DFT results

Calculations on Zn4Co6O13 in Fmm2 with PBE+U yield a unit cell volume (92 atoms) of 1237 Å³. Calculations on SrTiO3 in Amm2 with DFT-PBEsol yield a unit cell volume (10 atoms) of 118.5 Å³.